With revPBE+D3, we obtain for Ca3Fe2Si3O12 [Ia-3d] a cell volume V (Z = 8) of 1776 Å³.
With DFT-LDA, we obtain for Ni3Sn-type Al$_3$La [No. 194] a cell volume V of 169.4 Å³ and a number of formula units Z of 2.
With r2SCAN+rVV10, we obtain for VAlSeS$_3$ [No. 11] a cell volume V (24 atoms) of 526.8 Å³.
Calculations on SrNi$_2$(PO$_4$)$_2$·2H$_2$O [No. 12] with r2SCAN+U yield a cell volume V (38 atoms) of 361.8 Å³.